Computed values

formula; symmetry; case; theory; result
thortveitite (scandium disilicate); -; at 12 GPa; r²SCAN; "longest center-to-vertex distance in the Sc coordination polyhedron 2.135 Å; volumetric strain -6.280 %"
Sc3CoAg2 intermetallic; Cmmm; +1.2% biaxial strain in the (001) plane; r²SCAN; "longest center-to-vertex distance in the Sc coordination polyhedron 3.571 Å; strain perpendicular to the (001) plane -1.437 %"